Simulation summary

[GGA-PBEsol] tin(IV) selenide (space group Pbcn, No. 60): unit cell volume = 311.3 Å³, number of atoms in the cell = 12
[GGA-PBE] GaSrGeH (space group P3m1, No. 156): unit cell volume = 78.95 Å³, number of formula units Z = 1
[r2SCAN+rVV10] TiSrBaSe₄ (space group P2₁/m, No. 11): unit cell volume = 418.5 Å³, number of atoms in the cell = 14
[GGA-PBEsol] delta-tungsten mononitride: unit cell volume (2 atoms) = 20.20 Å³, volume per atom = 10.10 Å³
[r2SCAN+rVV10] ZrMo3Te6I2 (space group Cmcm): unit cell volume (48 atoms) = 1303 Å³
[MACE-MPA-0 (machine-learned potential)] Sn₄Sr (space group Cmcm, No. 63): unit cell volume = 586.8 Å³, number of atoms in the cell = 20
[r²SCAN] AuYSb (space group P6₃/mmc, No. 194): unit cell volume (Z = 4) = 295.3 Å³
[GGA-PBEsol] stannite copper zinc tin sulfide: unit cell volume (16 atoms) = 310.5 Å³
[WC] half-Heusler PdScSb: unit cell volume = 249.6 Å³, number of formula units Z = 4
[rev-vdW-DF2] WAu₂S₄ (space group Ima2, No. 46): unit cell volume (28 atoms) = 632.7 Å³
[r²SCAN] MgY₄I (space group P-6m2, No. 187): unit cell volume = 189.2 Å³, number of atoms in the cell = 6
[GGA-PBEsol] lithium indium sulfide (space group P3m1, No. 156): unit cell volume (4 atoms) = 89.54 Å³